Computed values

We ran mBEEF on KAlSiO<sub>4</sub> [I-4] ((001)-plane biaxial strain: -0.5%) and found that its m<sub>h</sub>* (harmonic average over directions) is 2.510 m_0 and its median of the optical transition energies is 13.95 eV. We ran HSE on the (100) surface plane of IrSbS [Pca2<sub>1</sub>] (slab thickness = 9.0 Å) and found that its valence band maximum below the vacuum level is 5.2 eV. We ran r2SCAN+rVV10 on O-terminated PtCoO<sub>2</sub>(0001) (delafossite type) covered by Pt<sub>3</sub>Sn(111) and found that its ideal work of separation (W<sub>sep</sub>) is 2.68 J/m², its interfacial work of adhesion (bounded above by 2γ of the metal) is 2.68 J/m² and its separation between the metal and substrate slabs is 2.11 Å. Measurements on LaS2 (phase not stated) find a cohesive energy of 377.81 kcal/mol and a density of 4.77 g/cm³ (pycnometry). When monoclinic lanthanum disulphide is calculated with r²SCAN, the formation energy relative to the convex hull is 0.0 meV/atom, the energy of cohesion is 5.43 eV/atom and the density is 4.81 g/cm^3.